{"formula": "Mg₄ZnS₅", "sg": "R3̄m", "xc": "r²SCAN+D4", "cell volume V (hexagonal axes) [Å³]": 511.5, "number of atoms in the cell": 30}
{"formula": "wurtzite ZnTe", "sg": "P63mc", "xc": "r2SCAN", "conventional cell volume (4 atoms) [Å³]": 114.3}
{"formula": "Co₅Pt", "sg": "Cmmm", "xc": "PET-OMat-S (machine-learned potential)", "unit-cell volume (Z = 2) [Å³]": 141.0}
{"formula": "ZrSn₃Se₈", "sg": "P3̄m1", "xc": "rVV10", "cell volume V (Z = 1) [Å³]": 322.1}
{"formula": "Sr₄IrRu", "sg": "P4/mmm", "xc": "PBEsol", "conventional cell volume (Z = 1) [Å³]": 181.1}
{"formula": "Ta₅Cr", "sg": "P4/mmm", "xc": "HSEsol", "unit cell volume (Z = 1) [Å³]": 99.70}
{"formula": "Ni₂Mn₃O₈", "sg": "P4₃32", "xc": "r²SCAN+U", "unit cell volume (52 atoms) [Å³]": 535.1, "volume per atom [Å³]": 10.29}
{"formula": "Sc₄IrCuAuIn", "sg": "P2/m", "xc": "SevenNet-l3i5 (machine-learned potential)", "unit cell volume [Å³]": 310.7, "number of formula units Z": 2}
{"formula": "In₂GaAlSe₆", "sg": "P6̄m2", "xc": "PBEsol+D3", "cell volume [Å³]": 244.1, "number of atoms in the cell": 10}
{"formula": "F", "sg": "I4/mmm", "xc": "rVV10", "unit cell volume [Å³]": 21.84, "number of atoms in the cell": 2}
{"formula": "Ca₂ZnBi₂", "sg": "P2₁/c", "xc": "r²SCAN+rVV10", "conventional cell volume [Å³]": 585.4, "number of formula units Z": 4}
{"formula": "Cs₂AgCuTe₂", "sg": "P6̄m2", "xc": "vdW-DF-cx", "unit cell volume [Å³]": 204.7, "number of atoms in the cell": 6}
{"formula": "Co₂FeSi", "sg": "Fm3̄m", "xc": "HSEsol", "unit cell volume [Å³]": 172.2, "number of atoms in the cell": 16}
{"formula": "Tl₂Sc₃Ta₈C₄S₁₄", "sg": "P3̄", "xc": "r2SCAN", "cell volume [Å³]": 688.8, "number of formula units Z": 1}
{"formula": "Pb₃SnTe₄", "sg": "P4/mmm", "xc": "r2SCAN", "volume of the unit cell (8 atoms) [Å³]": 274.2}
{"formula": "ZrHf₃O₈", "sg": "Cm", "xc": "SevenNet-l3i5 (machine-learned potential)", "cell volume [Å³]": 344.0, "number of atoms in the cell": 24}
{"formula": "B20 PtAl", "sg": "P2₁3", "xc": "PET-OMat-S (machine-learned potential)", "unit cell volume [Å³]": 118.6, "number of atoms in the cell": 8}
{"formula": "TiWAl", "sg": "Fmm2", "xc": "SOGGA", "volume of the unit cell (Z = 12) [Å³]": 560.1, "volume per atom [Å³]": 15.56}
{"formula": "MoPdAg₂", "sg": "P2₁/m", "xc": "r2SCAN", "unit cell volume (16 atoms) [Å³]": 262.1}
{"formula": "CaMgSn₂O₆", "sg": "R3", "xc": "r2SCAN", "conventional cell volume (hexagonal axes) [Å³]": 367.3, "number of formula units Z": 3}
{"formula": "Sc₆Ge₂N", "sg": "Fm3̄m", "xc": "PBEsol", "unit-cell volume (36 atoms) [Å³]": 643.9, "volume per atom [Å³]": 17.89}
{"formula": "β-WB", "xc": "LDA", "cell volume V (Z = 4) [Å³]": 81.25}
{"formula": "Ca2BiTaO6", "sg": "Fm-3m", "xc": "TPSS", "cell volume [Å³]": 614.1, "number of formula units Z": 4}
{"formula": "C₂₆H₁₆S₂", "sg": "P2/c", "xc": "r²SCAN+D4", "cell volume (88 atoms) [Å³]": 905.9, "volume per atom [Å³]": 10.29}